First-principles data

Formula, Symmetry, Theory, Result, experiment
NbPd9Al2, #123, r²SCAN, shear modulus 74.4 GPa; Young's modulus 197 GPa; Poisson's ratio 0.33; crystal density 10.3 g cm⁻³; modulus of hydrostatic compression 190 GPa; universal anisotropy 0.91, -
PdAsSe, #60, r2SCAN+rVV10, shear modulus 26 GPa; Young's modulus 69 GPa, -
Ir3Sn7, #229, r²SCAN, shear modulus 74.1 GPa; Young's modulus 186 GPa; Poisson's ratio 0.26; crystal density 11.2 g cm⁻³; modulus of hydrostatic compression 129 GPa; universal anisotropy 0.01, -
Zr5FeBi3, #189, r²SCAN, shear modulus 59.3 GPa; Young's modulus 150 GPa; Poisson's ratio 0.26; crystal density 9.54 g cm⁻³; modulus of hydrostatic compression 106 GPa; universal anisotropy 0.13, -
PrMn2Ge2, #139, r²SCAN, shear modulus 55.8 GPa; Young's modulus 136 GPa; Poisson's ratio 0.22; crystal density 6.83 g cm⁻³; modulus of hydrostatic compression 81.5 GPa; universal anisotropy 0.04, -
Ca3AgIn3Si2, #189, r²SCAN, shear modulus 40.2 GPa; Young's modulus 97.9 GPa; Poisson's ratio 0.22; crystal density 4.98 g cm⁻³; modulus of hydrostatic compression 57.4 GPa; universal anisotropy 0.09, -
ScHfSn, #129, GGA-PBEsol, shear modulus 35 GPa; Young's modulus 92 GPa, -
CaCu2BS4, #121, r²SCAN, shear modulus 34.9 GPa; Young's modulus 91.6 GPa; Poisson's ratio 0.31; crystal density 3.82 g cm⁻³; modulus of hydrostatic compression 74.3 GPa; universal anisotropy 0.92, -
HfTa8Nb2, C2/m, r²SCAN, shear modulus 50.7 GPa; Young's modulus 139 GPa; Poisson's ratio 0.37; crystal density 14.9 g cm⁻³; modulus of hydrostatic compression 182 GPa; universal anisotropy 0.04, -
C6H14AgClN2O4, #11, r2SCAN+rVV10, shear modulus 6.9 GPa; Young's modulus 18.3 GPa; Poisson's ratio 0.32; crystal density 2.22 g cm⁻³; modulus of hydrostatic compression 16.0 GPa; universal anisotropy 1.2, -
Sc5Bi3, #193, r²SCAN, shear modulus 37.0 GPa; Young's modulus 94.5 GPa; Poisson's ratio 0.28; crystal density 7.27 g cm⁻³; modulus of hydrostatic compression 70.6 GPa; universal anisotropy 0.22, -
Mn4FeGe, Cmmm, r²SCAN, shear modulus 58 GPa; Young's modulus 147 GPa, -
CsTeF5, #62, r²SCAN, shear modulus 6.0 GPa; Young's modulus 15.7 GPa; Poisson's ratio 0.30; crystal density 4.21 g cm⁻³; modulus of hydrostatic compression 12.3 GPa; universal anisotropy 1.7, "density 4.12 g/cm³ (orthorhombic, single crystal, measured density)"
Ba3Ga4Si2, C2/m, r²SCAN, shear modulus 40.0 GPa; Young's modulus 94.3 GPa; Poisson's ratio 0.18; crystal density 5.02 g cm⁻³; modulus of hydrostatic compression 48.7 GPa; universal anisotropy 0.09, -
CoSi2P4, #5, r²SCAN, shear modulus 59 GPa; Young's modulus 150 GPa, -
Ca2NiPd3, R-3m, r²SCAN, shear modulus 42.5 GPa; Young's modulus 112 GPa; Poisson's ratio 0.32; crystal density 7.11 g cm⁻³; modulus of hydrostatic compression 103 GPa; universal anisotropy 0.30, -
Ti6Ru5Ir, #71, r²SCAN, shear modulus 120 GPa; Young's modulus 307 GPa; Poisson's ratio 0.28; crystal density 9.43 g cm⁻³; modulus of hydrostatic compression 234 GPa; universal anisotropy 0.28, -
SrGa2Te4, #66, r2SCAN+rVV10, shear modulus 17.9 GPa; Young's modulus 44.3 GPa; Poisson's ratio 0.24; crystal density 5.33 g cm⁻³; modulus of hydrostatic compression 27.9 GPa; universal anisotropy 0.43, -
Nb2V5CrBeB4, #124, r²SCAN, shear modulus 170 GPa; Young's modulus 411 GPa, -
La3YZr4O14, R-3m, r²SCAN, shear modulus 90.7 GPa; Young's modulus 231 GPa; Poisson's ratio 0.27; crystal density 5.87 g cm⁻³; modulus of hydrostatic compression 171 GPa; universal anisotropy 0.01, -
YBiO2F2, P-4m2, r²SCAN, shear modulus 43.4 GPa; Young's modulus 117 GPa; Poisson's ratio 0.35; crystal density 7.25 g cm⁻³; modulus of hydrostatic compression 132 GPa; universal anisotropy 1.5, -
Hf2CoGe2, C2/m, r²SCAN, shear modulus 74.0 GPa; Poisson's ratio 0.30; crystal density 11.4 g cm⁻³; modulus of hydrostatic compression 156 GPa; Pugh's ductility index (B/G) 2.13, -
CuScSe2, #12, r²SCAN, shear modulus 34 GPa; Young's modulus 86 GPa, -
ordered SrMg0.8Zn0.2, #123, r²SCAN, shear modulus 13.6 GPa; Young's modulus 33.7 GPa; Poisson's ratio 0.24; crystal density 2.83 g cm⁻³; modulus of hydrostatic compression 21.7 GPa; universal anisotropy 1.5, -
LaY2Mg, #71, r²SCAN, shear modulus 22.7 GPa; Young's modulus 56.3 GPa; Poisson's ratio 0.24; crystal density 4.40 g cm⁻³; modulus of hydrostatic compression 36.0 GPa; universal anisotropy 1.5, -
Ba7Mo4Tc4O24, #215, r²SCAN, shear modulus 101 GPa; Young's modulus 258 GPa, -
LaAuTe, #129, r2SCAN+rVV10, shear modulus 9.9 GPa; Young's modulus 28.2 GPa; Poisson's ratio 0.43; crystal density 8.92 g cm⁻³; modulus of hydrostatic compression 64.2 GPa; universal anisotropy 14, -
VPd5Pt4, #12, r²SCAN, shear modulus 75.5 GPa; Young's modulus 203 GPa; Poisson's ratio 0.34; crystal density 15.2 g cm⁻³; modulus of hydrostatic compression 218 GPa; universal anisotropy 0.64, -
LaRhCuGa2, P4/nmm, r²SCAN, shear modulus 44.4 GPa; Young's modulus 117 GPa; Poisson's ratio 0.31; crystal density 8.00 g cm⁻³; modulus of hydrostatic compression 103 GPa; universal anisotropy 0.22, -
Zr4C3N, #166, r²SCAN, shear modulus 181 GPa; Young's modulus 432 GPa; Poisson's ratio 0.20; crystal density 6.70 g cm⁻³; modulus of hydrostatic compression 237 GPa; universal anisotropy 0.00, -
Mn3Ir7Al6, #99, r²SCAN, shear modulus 111 GPa; Young's modulus 283 GPa, -
TiAuSn, #186, r²SCAN, shear modulus 32.7 GPa; Young's modulus 87.2 GPa; Poisson's ratio 0.34; crystal density 10.2 g cm⁻³; modulus of hydrostatic compression 72.3 GPa; universal anisotropy 0.89, -